Calculated properties

compound  symmetry  functional  result
BaNbBiO6  P312  r2SCAN  cell volume V 149.6 Å³; number of formula units Z 1; volume per atom 16.62 Å³
C2HgTi2  P4mm, tetragonal  PBE  unit cell volume 86.29 Å³; number of formula units Z 1; volume per atom 17.26 Å³
rhombohedral bismuth selenide  R-3m, rhombohedral  r2SCAN+rVV10  cell volume (hexagonal axes, Z = 3) 436.5 Å³; volume per atom 29.10 Å³
Cd6S3SeTe2  P31m, trigonal  PBE  cell volume (12 atoms) 358.1 Å³
Ca3P2Pt  Pnma, orthorhombic  r2SCAN  volume of the conventional unit cell 545.3 Å³; number of atoms in the cell 24; volume per atom 22.72 Å³
Ca8K2O9  R-3m, rhombohedral  r2SCAN  volume of the unit cell (hexagonal axes) 930.8 Å³; number of formula units Z 3; volume per atom 16.33 Å³
AlBNP  P3m1, trigonal  optB88-vdW  volume of the conventional unit cell 47.30 Å³; number of formula units Z 1
AsBi2Te  R-3m, rhombohedral  LDA  unit-cell volume (hexagonal axes, 12 atoms) 350.2 Å³; volume per atom 29.18 Å³